Computed values

## Ca5Ga2Sn (I4/mcm)
r2SCAN results
remark: metallic, and in good metals electrons carry most of the heat
bulk over shear modulus: 1.60
longitudinal sound speed: 4.40 km/s
transverse sound speed: 2.57 km/s
mean sound speed: 2.85 km/s
Debye temperature: 274 K
minimum lattice thermal conductivity: 0.55 W/(m K)